First-principles data

| Crystal | Symmetry | Functional | Remark | Result |
|---|---|---|---|---|
| CdCo3O4 | R3m | PBEsol | not the ground state | unit cell volume (hexagonal axes, Z = 3) 286.6 Å³ |
| Gd5AgS8 | I-4, tetragonal | PBE+U | - | unit cell volume (28 atoms) 599.2 Å³ |
| Na6CTe | P-6m2, hexagonal | PBE | - | cell volume (Z = 1) 207.5 Å³ |
| LiSr4B3N6 | Im-3m, cubic | r2SCAN | - | cell volume 412.7 Å³; number of atoms in the cell 28; volume per atom 14.74 Å³ |
| UCo2Ge2 | P4/mmm, tetragonal | LDA | - | unit cell volume 147.0 Å³; number of atoms in the cell 10 |
| La8As2Sb2SeS3 | C2/m, monoclinic | r2SCAN | - | conventional cell volume 939.3 Å³; number of formula units Z 2 |
| ZrIr2Ga | I4/mmm | r2SCAN | - | unit cell volume 126.4 Å³; number of atoms in the cell 8 |
| Sr3Pd2Sn3 | Cmcm, orthorhombic | r2SCAN | - | conventional cell volume 881.6 Å³; number of formula units Z 4; volume per atom 27.55 Å³ |
| MoCo2Al | P4/mmm, tetragonal | PBE | - | unit cell volume 48.96 Å³; number of atoms in the cell 4 |
| In3Al2N2As3 | R3m | OFR2 | - | unit cell volume (hexagonal axes) 612.0 Å³; number of atoms in the cell 30 |
| Na2PbCl6 | P-3m1, trigonal | HISS+SOC | - | cell volume (9 atoms) 299.5 Å³; volume per atom 33.28 Å³ |
| TlAc3O6 | Cmc21, orthorhombic | r2SCAN | - | unit cell volume 734.4 Å³; number of atoms in the cell 40 |
| Mg7Bi5 | R3m, rhombohedral | r2SCAN+rVV10 | - | conventional cell volume (hexagonal axes, 36 atoms) 1045 Å³ |
| LiCuO2 | C2/m, monoclinic | r2SCAN+D3(BJ)-ATM | - | cell volume V (Z = 2) 73.16 Å³ |
| B2 CoFe | Pm-3m | PBEsol | - | cell volume 22.18 Å³; number of atoms in the cell 2; volume per atom 11.09 Å³ |
| PbSnTe2 | R-3m, rhombohedral | PBE | - | cell volume V (hexagonal axes, 12 atoms) 408.9 Å³ |
| Ni12GaB5 | Immm | r2SCAN | - | conventional cell volume 330.1 Å³; number of atoms in the cell 36; volume per atom 9.170 Å³ |
| Sc2Si3Ge | R-3m | PBEsol | - | unit cell volume (hexagonal axes) 291.6 Å³; number of atoms in the cell 18 |
| NiTa2S5 | Cmcm | r2SCAN+rVV10 | - | conventional cell volume (32 atoms) 630.4 Å³; volume per atom 19.70 Å³ |
| CdHgBi2As2 | Pm | PET-OMat-S (machine-learned potential) | - | unit-cell volume 171.2 Å³; number of atoms in the cell 6 |
| cubic double perovskite Sr2AlNbO6 | - | r2SCAN | - | unit cell volume (Z = 4) 472.4 Å³ |
| Ni3Au3Ga2 | Pmmm, orthorhombic | MACE-MPA-0 (machine-learned potential) | - | unit cell volume (8 atoms) 115.1 Å³ |
| Zr2MoC2P | R3m, rhombohedral | r2SCAN | - | unit cell volume (hexagonal axes, Z = 3) 244.1 Å³ |
| Nb6FeBi2 | P-62m | MACE-MPA-0 (machine-learned potential) | - | cell volume (Z = 1) 169.7 Å³ |
| NbZn2 | Fd-3m, cubic | r2SCAN | - | volume of the unit cell (24 atoms) 353.3 Å³; volume per atom 14.72 Å³ |
| HfMoC | P3m1, trigonal | r2SCAN | - | unit cell volume 42.26 Å³; number of formula units Z 1 |
| BaMoO4 | I41/amd | PBEsol | - | unit-cell volume (24 atoms) 449.1 Å³ |
| WPN3 | P31m, trigonal | r2SCAN | - | volume of the conventional unit cell 199.2 Å³; number of atoms in the cell 20 |
| Ba3SiSe | P3m1, trigonal | PET-OMat-S (machine-learned potential) | - | unit cell volume (Z = 1) 207.1 Å³ |
| Ca2HfNbSb4 | P2/m, monoclinic | HSE06 | - | cell volume V 214.6 Å³; number of atoms in the cell 8; volume per atom 26.82 Å³ |
| Ca3TeSe2 | C2/m, monoclinic | r2SCAN | - | conventional cell volume (Z = 4) 676.8 Å³ |
| SnS2 | P21 | r2SCAN | - | unit cell volume (Z = 4) 359.5 Å³ |